First-principles data

formula & symmetry & theory & result \\
\hline
Mg3Pb4S3Se4 & R3m & PET-OMAD-S (machine-learned potential) & cell volume (hexagonal axes) 987.8 Å³; number of formula units Z 3 \\
rhombohedral InAlSe$_{3}$ & R32 & MACE-MPA-0+D3(BJ) (machine-learned potential) & conventional cell volume (hexagonal axes) 682.6 Å³; number of atoms in the cell 30 \\
orthorhombic Cu$_{2}$TiS$_{4}$ & Imma & r²SCAN & cell volume 497.3 Å³; number of formula units Z 4 \\
trigonal TbMnInBr$_{6}$ & P-31c & r2SCAN+U+rVV10 & cell volume (18 atoms) 603.4 Å³ \\
tetragonal Pd$_{4}$S & P-42$_{1}$c & PBEsol & volume of the conventional unit cell 144.3 Å³; number of atoms in the cell 10; volume per atom 14.43 Å³ \\
monoclinic Sc$_{2}$Mn$_{3}$Zn$_{3}$Cd & Cm & SevenNet-0 (machine-learned potential) & cell volume V (Z = 2) 282.9 Å³; volume per atom 15.72 Å³ \\
orthorhombic TiPt$_{3}$Al$_{5}$ & Imm2 & PET-OMAD-S (machine-learned potential) & unit cell volume (18 atoms) 311.5 Å³; volume per atom 17.31 Å³ \\
Ca3PtN & Pnma & r²SCAN & unit cell volume 424.4 Å³; number of formula units Z 4; volume per atom 21.22 Å³ \\
MgZnO2 & P3m1 & WC & unit cell volume 47.73 Å³; number of formula units Z 1 \\
tetragonal Hf$_{3}$B$_{2}$ & P4/mbm & PET-OMat-S (machine-learned potential) & unit cell volume (10 atoms) 146.2 Å³ \\
tetragonal HfGeSi$_{2}$O$_{8}$ & I-4m2 & r²SCAN & conventional cell volume 240.7 Å³; number of atoms in the cell 24 \\
Ca2Sb2O5 & Pnma & r²SCAN & volume of the conventional unit cell 589.0 Å³; number of atoms in the cell 36; volume per atom 16.36 Å³ \\